Computed values

triclinic C₁₄H₁₉NO₄ (P1̄)
functional: r2SCAN+rVV10
calculated lowest direct bandgap: 3.76 eV

cubic V₆NiSi (Pm3̄)
functional: r2SCAN + spin-orbit coupling
μ_orb of V (spins ∥ a): -0.005 μB
μ_orb of Ni (spins ∥ a): 0.018 μB